NbO₂I₂ in P-1, No. 2 by r2SCAN+D4 -> unit cell volume (10 atoms) 236.0 Å³, volume per atom 23.60 Å³
GaAg₂Ba in R-3m, No. 166 by PBEsol -> unit cell volume (hexagonal axes) 306.8 Å³, number of atoms in the cell 12
LuF3 in P-3m1 by PET-OMat-S (machine-learned potential) -> unit cell volume 55.30 Å³, number of formula units Z 1, volume per atom 13.83 Å³
Ru₄OsCrHf₆ in Immm, No. 71 by PET-OMat-S (machine-learned potential) -> unit cell volume 409.6 Å³, number of atoms in the cell 24
MgAgAs-type SnAuHo by PBEsol -> unit cell volume (12 atoms) 296.7 Å³
Sr₆Sb₂PS in P2₁/c, No. 14 by r2SCAN+rVV10 -> unit cell volume 702.6 Å³, number of formula units Z 2
GaPdLi₂ in F-43m, No. 216 by optB88-vdW -> unit cell volume 229.4 Å³, number of formula units Z 4
AgMo₆S₈ in R-3, No. 148 by GFN1-xTB (tight binding) -> unit cell volume (hexagonal axes, Z = 3) 856.8 Å³, volume per atom 19.04 Å³
Ir₁₅Pd₂Ag₁₅S₃₂ in P2/m, No. 10 by r2SCAN -> unit cell volume 1251 Å³, number of formula units Z 1
AlInN₂ in P3m1, No. 156 by SevenNet-l3i5 (machine-learned potential) -> unit cell volume 53.19 Å³, number of formula units Z 1, volume per atom 13.30 Å³
IrNb in P4/mmm, No. 123 by PET-OMAD-S (machine-learned potential) -> unit cell volume 31.13 Å³, number of atoms in the cell 2
PdK₂Br₅ in P4/mmm, No. 123 by HSEsol -> unit cell volume 265.5 Å³, number of atoms in the cell 8
zinc-blende HgSe in F-43m by PBE -> unit cell volume (Z = 4) 246.4 Å³
NbFe3Co4 in Im-3m by r2SCAN -> unit cell volume 195.2 Å³, number of atoms in the cell 16
TiLaSi in P4/nmm, No. 129 by r2SCAN -> unit cell volume 136.6 Å³, number of atoms in the cell 6, volume per atom 22.76 Å³
ordered TaW₀.₅Mo₂.₅ in I4/mmm, No. 139 by PBEsol -> unit cell volume (16 atoms) 253.8 Å³